Calculated properties

According to MACE-MPA-0 (machine-learned potential), Li2IrI5Br (Cm) (remark: doubtful: it includes the strain energy of another functional's geometry) has an enthalpy of mixing ΔH_mix from the P-31m end members Li2IrBr6 and Li2IrI6 of 1.629 meV/atom.